r²SCAN+rVV10 predicts that a Ti₃AlN(111)/HfS₂(0001) stack has a minimum interfacial distance of 2.35 Å and an interface dipole of -0.67 eV.
r²SCAN+SOC gives orthorhombic Cl1 O1 Sc1 in Pmmn a r2SCAN+SOC band gap of 4.77 eV.
PET-OMat-S (machine-learned potential) gives trigonal Hg1 Pb1 S2 in P3m1 a modulus of rigidity (Hill average) of 13.80 GPa, a VRH-averaged elastic modulus E of 37.38 GPa, an elastic modulus C11 of 67.48 GPa, an elastic modulus C12 of 30.99 GPa, an elastic modulus C13 of 30.86 GPa and an elastic modulus C33 of 64.39 GPa.
HSE06 gives a Zr_{Y} center in tetragonal YPO₄ a trap level E_t − E_v (+/0) of 5.06 eV, a trap depth E_c − E_t (+/0) of 2.77 eV and a trap level E_t − E_v (0/-) of 7.73 eV.